Crystal; Space group; Case; Functional; Remark; Result
SrCaTi2N4; P4mm; -; DFT-r2SCAN; -; "largest shear thickness coupling k2 7.2 %; largest clamped film e31f 1.33 C/m²; largest harvesting figure 6.7 GPa"
Ca2Mg3Ag; P63/mmc; (10-10) surface, 10.5 Å film; DFT-HSE06; doubtful: it includes the strain energy of another functional's geometry; surface energy 0.67 J/m2
SrAl2O4; Fd-3m; -; mTASK; -; mean electron effective mass 0.39 m_e
Hf3MnNi12; P4/mmm; -; DFT-r2SCAN; -; states at the Fermi level 0.28 per eV per atom
Na5VCl8; Cmmm; -; r2SCAN + spin-orbit coupling; -; "orbital moments (spins along a, V) -0.038 μB; orbital moments (spins along c, V) -0.037 μB"
CsCl-type BaTe; -; -; r2SCAN+rVV10 and r2SCAN; -; "strongest infrared line 75 cm-1; strongest infrared line's intensity 387 km/mol; total infrared intensity 387 km/mol; highest polar longitudinal frequency 133 cm-1"
BaSrPtZn; R3m; Mg_Sr, 1 out of 7; DFT-r2SCAN; -; "lattice constant a 4.457 Å; lattice constant c 24.24 Å; mean distance from the doped site to its 6 nearest neighbours 2.880 Å; change in volume per atom -1.866 %"
Hf2Al3; Fdd2; -; DFT-r2SCAN; metallic, and in good metals electrons carry most of the heat; "bulk over shear modulus 1.63; longitudinal sound speed 5.24 km/s; transverse sound speed 3.04 km/s; mean sound speed 3.37 km/s; Debye temperature 384 K; minimum lattice thermal conductivity 0.92 W/(m K)"